First-principles data

With revTPSS, we obtain for monoclinic ordered Y$_3$Sc$_{0.5}$Ga$_{0.5}$N$_4$ (space group P2/m) a volume of the conventional unit cell (16 atoms) of 218.5 Å³.

With r2SCAN+rVV10, we obtain for alpha-TiNBr (space group Pmmn) a volume of the unit cell of 109.4 Å³, a number of formula units Z of 2 and a volume per atom of 18.23 Å³.

Calculations on cubic GaRhRuSc (space group F$\bar{4}$3m) with MS0 yield a volume of the conventional unit cell of 237.1 Å³ and a number of formula units Z of 4.

Calculations on trigonal In$_2$Ag$_3$Ni (space group P$\bar{3}$m1) with PET-OMat-S (machine-learned potential) yield a unit cell volume of 107.2 Å³ and a number of atoms in the cell of 6.

With MACE-MPA-0 (machine-learned potential), we obtain for Mg2Ta3O8 (space group C2/m) a unit cell volume of 307.8 Å³, a number of atoms in the cell of 26 and a volume per atom of 11.84 Å³.

With DFT-PBEsol, we obtain for tetragonal AuAl$_2$ (space group I4/mcm) a cell volume V (Z = 4) of 206.1 Å³ and a volume per atom of 17.17 Å³.

Calculations on cubic AlNb$_4$Te$_8$ (space group F$\bar{4}$3m) with optB88-vdW yield a cell volume of 1447 Å³ and a number of formula units Z of 4.

With DFT-PBEsol, we obtain for tetragonal Ru$_2$ZrHfSb$_2$ (space group P$\bar{4}$m2) a unit-cell volume of 122.5 Å³ and a number of formula units Z of 1.